[r2SCAN] BaNi2S3 (P41212): bulk modulus = 58 GPa
[HSE06] h-boron nitride (P63/mmc), Be incorporated on the B sublattice neighboring a N antisite on the B site: binding energy (positive if they attract) (Be_B(0) + N_B(+1) → Be_B–N_B(+1)) = 2.36 eV, binding energy (positive if they attract) (Be_B(-1) + N_B(+1) → Be_B–N_B(0)) = 1.53 eV, binding energy (positive if they attract) (Be_B(-1) + N_B(0) → Be_B–N_B(-1)) = 0.24 eV
[HSE06] AuAsO3 (C2/m): calculated least direct gap = 0.34 eV, calculated band gap with spin-orbit coupling = 0.29 eV, calculated least direct gap with spin-orbit coupling = 0.29 eV
[PET-OMat-S (machine-learned potential)] ordered In0.5Al0.5S (I4/mcm): lowest optical phonon at the zone centre (negative if imaginary) = 39.54 cm⁻¹
[r2SCAN+U] Li2FeF5 (C2/c), at 300 K: frequency below which heat is carried (50%) = 66 cm-1, frequency below which heat is carried (90%) = 272 cm-1
[HSE06 + SOC] La6CrO12 (R-3), electrons (remark: The electrons are so heavy that they may hop rather than move in bands, which the calculation assumes): Seebeck coefficient at 900 K (doping 1e+18 per cm³) = -828 μV/K, Seebeck coefficient at 900 K (doping 1e+19 per cm³) = -630 μV/K, Seebeck coefficient at 900 K (doping 1e+20 per cm³) = -431 μV/K, Seebeck coefficient at 900 K (doping 1e+21 per cm³) = -230 μV/K
[r2SCAN] MnCo3Ge2 (P-3m1): mean energy of a set of vacancies = 0.62 eV
[LAK] trirutile cobalt antimonate: formation energy = -1.56 eV/atom
[r2SCAN] lanthanum orthotellurate (P212121), at 600 K: cubic forces at classical thermal displacements percent of harmonic = 20, four phonon percent of heat carrying phonons scattering = 7, tunnelling percent of conductivity = 27
[r2SCAN] LiCaSb (Pnma): formation energy = -1.11 eV/atom
[r2SCAN + SOC] Pr2Ti2O5S2 (I4/mmm) (remark: The undoped crystal's own electrons and holes change the coefficient by 10 μV/K or more up to 10¹⁸ per cm³ at 900 K, and the second set's often at heavier doping and lower temperature too. Those values hang on the gap, and on giving electrons and holes the same relaxation time. r2SCAN usually makes a gap too narrow. In the DFT code and without spin-orbit coupling, HSE06 gives these bands a gap of 2.05 eV): undoped conductivity over relaxation time (a, 600 K) = 0.00018 ×10¹⁸ per Ω m s, undoped conductivity over relaxation time (a, 900 K) = 0.012 ×10¹⁸ per Ω m s, undoped conductivity over relaxation time (c, 600 K) = 9.9e-07 ×10¹⁸ per Ω m s, undoped conductivity over relaxation time (c, 900 K) = 0.00016 ×10¹⁸ per Ω m s
[r2SCAN+U] CaCoTi(AsO4)3 (R3c): free path beyond which half of the heat is carried at 300 K by the Boltzmann equation in r2SCAN+U = 3.8 nm, share of the heat-carrying phonons' scattering that is by four-phonon collisions at 300 K by the Boltzmann equation in r2SCAN+U = 27.6 %
[r2SCAN with HSE06 band edges] cubic scandium oxide (Ia-3), Si incorporated on the O sublattice (remark: further charges may be stable): zero phonon line (hole capture at charge 0) = 3.43 eV
[r2SCAN] Ti2TaW5 (C2/m): lowest optical phonon at the zone centre (negative if imaginary) = 132.3 cm⁻¹
[r2SCAN] Y3Zn2In4 (C2/m): formation energy = -0.55 eV/atom
[r2SCAN+rVV10] HgBeTe2 (I-42d): volume = 27.7 Å³/atom
[r2SCAN] K2MgZnF6 (P4/mmm): mean Bader basin volume (K) = 17.2 Å³, mean Bader basin volume (Mg) = 4.4 Å³, mean Bader basin volume (Zn) = 8.3 Å³, mean Bader basin volume (F) = 13.7 Å³
[r2SCAN+rVV10] Be6BPO4N4 (Pnma): density = 3.17 g/cm³, energy above competing phases = 36 meV/atom, cohesive energy = 6.10 eV/atom
[r2SCAN] Cs2RbAg3As2 (R-3m): formation energy = -0.42 eV/atom
[r2SCAN with HSE06 band edges] PtSnTe (Pca21), Sb incorporated on the Te sublattice, in the growth that favours it most: formation energy with Fermi level at valence band top (charge 0) = 0.58 eV, formation energy with Fermi level at valence band top (charge -1) = 0.58 eV
[HSE06] (11-20) Bi2SbTe surface (R-3m), 11.5 Å film: calculated band gap = 0.00 eV
[r2SCAN] YGe on GaAs(100): interface energy = -1.09 J/m²
[r2SCAN] LiBa4CuC2O10 (I-42m): volume = 14.1 Å³/atom
[r2SCAN] Hf5Zn4In (P4/mmm): formation energy = -0.21 eV/atom